| crystal | space group | functional | result |
|---|---|---|---|
| CaO8V3 | C2/m, No. 12 | r2SCAN+U | conventional cell volume 319.2 Å³; number of atoms in the cell 24 |
| Ba2OSc2Sn2 | I4/mmm, No. 139 | r²SCAN | conventional cell volume 389.2 Å³; number of formula units Z 2; volume per atom 27.80 Å³ |
| wurtzite boron nitride | - | PBE | conventional cell volume 23.87 Å³; number of formula units Z 2 |
| MnCoNi10 | C2/m | r²SCAN | conventional cell volume (Z = 2) 258.1 Å³ |
| NiO6PtRh2 | R3, No. 146 | r2SCAN+U | conventional cell volume (hexagonal axes, 30 atoms) 317.1 Å³ |
| ZrTiNb2B8 | Cmmm | r²SCAN | conventional cell volume 223.6 Å³; number of formula units Z 2 |
| silver hexachlororhenate | P-31m, No. 162 | r²SCAN | conventional cell volume (Z = 1) 207.1 Å³; volume per atom 23.01 Å³ |
| L12 Pt3Sn | - | PET-OMat-S (machine-learned potential) | conventional cell volume 66.89 Å³; number of formula units Z 1 |
| Al2AuTi | P4/mmm, No. 123 | HSE06 | conventional cell volume 62.81 Å³; number of formula units Z 1 |
| CuSn2 | Pa-3 | r²SCAN | conventional cell volume (Z = 4) 268.0 Å³ |
| Al3RhRu4Ti2 | P4mm, No. 99 | r²SCAN | conventional cell volume (Z = 1) 137.6 Å³ |
| Sc3Sb2Se | Immm | r²SCAN | conventional cell volume 285.3 Å³; number of formula units Z 2 |
| NiVCl6 | P-31m | r2SCAN+U | conventional cell volume 200.3 Å³; number of atoms in the cell 8 |
| BaCa2O5Pd | Immm, No. 71 | r²SCAN | conventional cell volume 250.6 Å³; number of atoms in the cell 18 |
| BaIn2Mg2Sc | P-3m1, No. 164 | r2SCAN-L | conventional cell volume (6 atoms) 171.9 Å³ |
| HfPd3 | R-3m, No. 166 | r²SCAN | conventional cell volume (hexagonal axes) 568.4 Å³; number of atoms in the cell 36 |